Calculated properties

- NbMn4Ni4As4 (space group I4/m): PBE (remark: another spin order may be lower) net magnetic moment 12.84 μB per formula unit
- tetragonal sodium tetrafluoroaurate (NaAuF4) (space group I4/mcm, No. 140): PBE net magnetic moment 0.00 μB per formula unit
- monoclinic Co8AgNiPt2 (space group P2/m, No. 10): BEEF-vdW (remark: another spin order may be lower) net magnetic moment 15.02 μB per formula unit
- tetragonal InRh2Np2 (space group P4/mbm, No. 127): PBEsol+SOC (remark: other calculations of this phase find no net moment) net magnetic moment 5.49 μB per formula unit
- monoclinic Mo2TaO6 (space group Pc, No. 7): r2SCAN+U net magnetic moment 0.00 μB per formula unit
- monoclinic NpMnLi2Cl8 (space group P2/m, No. 10): r2SCAN+U+rVV10 net magnetic moment 0.00 μB per formula unit
- monoclinic AlMg8Ce (space group C2/m, No. 12): PBE net magnetic moment 0.00 μB per formula unit
- tetragonal AlCo6Ni (space group P4/mmm, No. 123): HSE06 (remark: another spin order may be lower) net magnetic moment 11.68 μB per formula unit